First-principles data

With r²SCAN+rVV10 with HSE06 band edges, we obtain for In substituting for Cd in tetragonal CdCuAgSiTe₄ in No. 82 an emission linewidth at 300 K for hole capture by the 0 charge state of 0.25 eV.
With r²SCAN, we obtain for monoclinic BiLiRbCs in No. 11 an effective mass of electrons of 0.17 m0.
With r²SCAN, we obtain for B1 BaSe an inverse absorption coefficient α⁻¹ at 30.4 nm from time-dependent density functional theory of 98.1 nm, an inverse absorption coefficient α⁻¹ at 58.4 nm from time-dependent density functional theory of 9.0 nm, a TDDFT reflectance at 30.4 nm of 0.37 % and a TDDFT reflectance at 58.4 nm of 8.7 %.
With GGA-PBEsol, we obtain for tetragonal Fe₂Mo₃ in No. 123 a calculated band gap of 0.00 eV.